When C15 TaV2 in Fd-3m is calculated with BLYP, the unit cell volume is 373.2 Å³ and the number of formula units Z is 8.
When AlB2-type ThSi2 is calculated with r2SCAN+rVV10, the unit cell volume is 60.81 Å³ and the number of formula units Z is 1.
We ran SevenNet-l3i5 (machine-learned potential) on orthorhombic YCoAl2 in Cmcm and found that its conventional cell volume is 284.2 Å³ and its number of formula units Z is 4.
When rock salt NpSb is calculated with r2SCAN+rVV10, the volume of the conventional unit cell (Z = 4) is 251.4 Å³.
We ran vdW-DF-C09 on rhombohedral In2PbBr6 in R3 and found that its volume of the unit cell (hexagonal axes) is 819.1 Å³ and its number of atoms in the cell is 27.
When monoclinic K3Tl3AgBr8 in C2/m is calculated with r2SCAN+rVV10, the unit-cell volume is 1100 Å³, the number of atoms in the cell is 30 and the volume per atom is 36.68 Å³.
When monoclinic Mg10Ni5Sc4O21 in C2/m is calculated with r2SCAN+U, the unit cell volume is 801.6 Å³, the number of formula units Z is 2 and the volume per atom is 10.02 Å³.
We ran optB88-vdW on hexagonal InRuAs in P-62m and found that its volume of the unit cell (Z = 3) is 163.4 Å³.
When triclinic Na3LiIrO4 in P-1 is calculated with r2SCAN, the cell volume (Z = 2) is 234.2 Å³.
When MgFe4Rh5 in P4/mmm is calculated with r2SCAN, the unit cell volume is 136.9 Å³, the number of formula units Z is 1 and the volume per atom is 13.69 Å³.
We ran PBEsol on CsCl-type ScIr and found that its volume of the unit cell is 32.42 Å³ and its number of formula units Z is 1.
We ran MACE-MPA-0 (machine-learned potential) on tetragonal NdPt2Si2 in I4/mmm and found that its cell volume V is 179.1 Å³ and its number of formula units Z is 2.